Calculated properties

compound	space group	theory	mean distance from the Hf site to its 10 nearest neighbours [Å]
Hf2SiGe3	C2	DFT-r2SCAN	2.865